With r²SCAN, we obtain for the (001) surface of Pd4Si (Cmmm) (ending in half a plane of Pd over Pd2Si) a work function φ of 4.4 eV.
With HSE06, we obtain for the (001) surface of DyCuW2O8 (P-1) (ending in half a plane of Cu over O, from the bulk band edges) (remark: 4f levels left out) a surface ionization potential of 6.9 eV.
With r²SCAN, we obtain for HfZr2N (R-3m) (remark: metallic, and in good metals electrons carry most of the heat) a ratio of bulk modulus to shear modulus of 1.90, a longitudinal wave speed cL of 5.27 km/s, a transverse sound velocity of 2.93 km/s, a vm of 3.26 km/s, a ΘD of 371 K and an amorphous limit of the lattice thermal conductivity of 0.91 W m⁻¹ K⁻¹.
With r2SCAN+rVV10 shifted to the HSE06 gap, we obtain for AgIn3P2Se2 (P-4m2) a refractive index in the long-wavelength limit of 2.89, an ion-clamped dielectric constant of 8.34, an index of refraction n for 589 nm light of 3.11, a birefringence in the long-wavelength limit of 0.026, a birefringence at a wavelength of 589 nm of 0.118 and a lowest photon energy with direct absorption coefficient α_dir ≥ 1 μm⁻¹ of 0.98 eV.